DFT results

Na2AsS3 (C2/m) by r²SCAN -> As-site Vzz 0.67 ×10²¹ V/m², ηQ(As) 0.98, size of the As NMR quadrupolar coupling CQ 5.02 MHz, highest pure quadrupole resonance frequency of arsenic 2.88 MHz
W2FeIr9 (P4/mmm) by r²SCAN -> Fe-site Vzz -0.54 ×10²¹ V/m², ηQ(Fe) 0.23
YMgAlS4 (Imma) by r²SCAN -> Al-site Vzz -0.74 ×10²¹ V/m², ηQ(Al) 0.74, size of the Al NMR quadrupolar coupling CQ 2.61 MHz, highest pure quadrupole resonance frequency of aluminum 0.722 MHz
orthorhombic AgInSn (Ima2) by r²SCAN -> Ag-site Vzz -1.76 ×10²¹ V/m², ηQ(Ag) 0.00, In-site Vzz 4.34 ×10²¹ V/m², ηQ(In) 0.71, size of the In NMR quadrupolar coupling CQ 81.0 MHz, highest pure quadrupole resonance frequency of indium 12.9 MHz